DFT results

Within r2SCAN+rVV10, MgB4O5(OH)4·7H2O (space group P-1, No. 2) is found to have a conventional cell volume of 637.3 Å³ and a number of formula units Z of 2.
Cd5MgS4Se2 (space group Pmm2) was studied in r²SCAN, where its conventional cell volume equals 312.4 Å³ and its number of formula units Z equals 1.
Pt6Ag2Zn (space group Fmmm, No. 69) was studied in HSE06, where its conventional cell volume (Z = 4) equals 555.4 Å³.
SnO2 (tin dioxide) (space group I4/mmm, No. 139) was studied in rigid-ion Morse (force field), where its conventional cell volume (Z = 8) equals 723.6 Å³ and its volume per atom equals 30.15 Å³.
Zr6Co6LiNi2 (space group Immm, No. 71) was studied in GGA-PBEsol, where its conventional cell volume equals 442.4 Å³, its number of atoms in the cell equals 30 and its volume per atom equals 14.75 Å³.
Within rev-vdW-DF2, Sr2Pt2Sn (space group Immm) is found to have a conventional cell volume of 255.6 Å³ and a number of formula units Z of 2.
Pb2SnTiO6 (space group P4mm, No. 99) was studied in GGA-PBEsol, where its conventional cell volume (10 atoms) equals 131.7 Å³.
WMoPd4 (space group P4/mmm) was studied in GGA-PBEsol, where its conventional cell volume equals 88.19 Å³ and its number of formula units Z equals 1.